compound & space group & functional & result \\
\hline
Ca2Pd4SiGeP2 & Amm2 & DFT-HSE06 & atomic volume 17.3 Å³ per atom \\
monoclinic Li₂HPO₃·H₂O & No. 14 & r2SCAN+rVV10 & hole DOS effective mass 4.6 m_e; VB effective density of states at 300 K 2.5e+20 cm⁻³; splitting of the top two valence bands 0.00 eV \\